Computed values

| Compound | Space group | Method | Remark | Result |
|---|---|---|---|---|
| Pd₄Sn₇Bi | C2/c | r2SCAN meta-GGA | - | volume of the unit cell (Z = 4) 1074 Å³; volume per atom 22.38 Å³ |
| WZn | P2₁/m | AM05 | - | volume of the unit cell (4 atoms) 57.91 Å³ |
| NbMo2 | Cmcm | DFT (PBEsol) | - | volume of the unit cell 191.9 Å³; number of atoms in the cell 12 |
| ordered Sr₀.₅Ca₀.₅TiO₃ | I4̄2m | DFT (PBEsol) | - | volume of the unit cell 228.9 Å³; number of atoms in the cell 20 |
| RbTl₂VCl₆ | R3̄ | r²SCAN+U+rVV10 | - | volume of the unit cell (hexagonal axes) 878.7 Å³; number of atoms in the cell 30 |
| loellingite iron diarsenide | - | vdW-DF | - | volume of the unit cell 99.50 Å³; number of formula units Z 2 |
| Cd₂HgMgS₄ | Pmm2 | r²SCAN0+SOC | - | volume of the unit cell 195.6 Å³; number of formula units Z 1 |
| CsNaPdSi2 | P-6m2 | HSE12 | - | volume of the unit cell 186.5 Å³; number of atoms in the cell 5 |
| HfSiN₂O | Cc | DFT (PBEsol) | - | volume of the unit cell (Z = 4) 302.1 Å³ |
| Ba₂Mg₂As₃ | C2/m | r²SCAN+rVV10 | - | volume of the unit cell (Z = 4) 794.9 Å³ |
| Ni₂MnTeO₆ | R3 | r2SCAN meta-GGA | - | volume of the unit cell (hexagonal axes, 30 atoms) 320.7 Å³ |
| Nb₃SiC | Cmcm | r2SCAN meta-GGA | - | volume of the unit cell (Z = 4) 288.0 Å³ |
| Pd₂Au₈Ag | C2/m | r2SCAN meta-GGA | - | volume of the unit cell 373.2 Å³; number of formula units Z 2 |
| ordered Mg₀.₂₅Zn₀.₇₅Se₀.₅Te₀.₅ | Cm | r2SCAN meta-GGA | - | volume of the unit cell 426.0 Å³; number of atoms in the cell 16; volume per atom 26.62 Å³ |
| FeMn4 | I4/m | TM | not the ground state; doubtful | volume of the unit cell 103.6 Å³; number of atoms in the cell 10 |
| Ba₂ReO₃N | Cmcm | r2SCAN meta-GGA | - | volume of the unit cell (28 atoms) 430.4 Å³ |
| CaAl₂Se₂S₂ | Cccm | HSE06 hybrid DFT | - | volume of the unit cell (28 atoms) 663.6 Å³ |
| Cu₃Sc₄O₈ | R3̄m | r2SCAN meta-GGA | - | volume of the unit cell (hexagonal axes) 610.2 Å³; number of formula units Z 3 |
| Pd₄Mg₃Al | Im3̄m | EAM (force field) | - | volume of the unit cell 278.8 Å³; number of formula units Z 2 |
| Gd₃RuO₇ | Cmc2₁ | HSE06 hybrid DFT | - | volume of the unit cell (Z = 4) 581.2 Å³ |
| Co₂Pd | P4/mmm | DFT (PBEsol) | - | volume of the unit cell 45.80 Å³; number of formula units Z 1 |
| Sc₂In₂YN₅ | C2/m | PET-OMat-S (machine-learned potential) | - | volume of the unit cell 255.3 Å³; number of atoms in the cell 20; volume per atom 12.76 Å³ |
| Ni₃Sb₂S₂ | R3̄m | r²SCAN+rVV10 | - | volume of the unit cell (hexagonal axes) 347.3 Å³; number of formula units Z 3 |
| Ti₃Sn | Pm3̄n | HSE06 hybrid DFT | - | volume of the unit cell (Z = 2) 141.8 Å³ |
| Ca₃Zn₃BiSb₂H₃ | R3 | PBEsol+D3 | - | volume of the unit cell (hexagonal axes, Z = 3) 682.5 Å³ |
| CrSbS₃ (chromium antimony trisulfide) | Pnma | PET-OMat-S (machine-learned potential) | - | volume of the unit cell (20 atoms) 420.6 Å³ |
| La₂Cu₄P₃ | I4̄m2 | vdW-DF3-opt2 | - | volume of the unit cell (Z = 2) 317.0 Å³ |
| InGaN₂ | R3m | PET-OMat-S (machine-learned potential) | - | volume of the unit cell (hexagonal axes) 166.9 Å³; number of formula units Z 3 |
| Ca₅MgZn₂ | I4/mcm | r2SCAN meta-GGA | - | volume of the unit cell (Z = 4) 1009 Å³ |
| InSn₄Sb₅ | R3m | r²SCAN+rVV10 | - | volume of the unit cell (hexagonal axes) 869.7 Å³; number of atoms in the cell 30 |
| Ga₂B₃N₃P₂ | Cm | PET-OMat-S (machine-learned potential) | - | volume of the unit cell 209.1 Å³; number of formula units Z 2 |
| CaN₆ | Fddd | r2SCAN meta-GGA | - | volume of the unit cell (Z = 8) 737.8 Å³ |